crystal & space group & theory & result \\
\hline
Co3 Fe1 Y2 & R-3m, #166 & PET-OMat-S (machine-learned potential) & unit cell volume (hexagonal axes) 278.0 Å³; number of formula units Z 3 \\
Ga5 Sr1 & P6/mmm, #191 & DFT-r2SCAN & unit cell volume 125.8 Å³; number of formula units Z 1 \\
Mg3 S1 Se2 & I-4m2, #119 & DFT-PBEsol & unit-cell volume (12 atoms) 298.6 Å³ \\
ZrTi3NbN5 & I4mm & CHGNet 0.3.0 (machine-learned potential) & cell volume (Z = 2) 209.7 Å³ \\
Zr3C & P3m1 & DFT-r2SCAN & volume of the unit cell (Z = 5) 378.8 Å³ \\
Pb2 Pt1 Rh1 Ti2 & P-6m2, #187 & DFT-HSE06 & unit cell volume 107.9 Å³; number of formula units Z 1; volume per atom 17.99 Å³ \\
Mn2Pd3Pt4 & C2/m & DFT-r2SCAN & cell volume V 269.3 Å³; number of atoms in the cell 18 \\
Ag1 Cl1 Cs2 & Cmcm, #63 & r²SCAN+rVV10 & cell volume V (16 atoms) 682.1 Å³; volume per atom 42.63 Å³ \\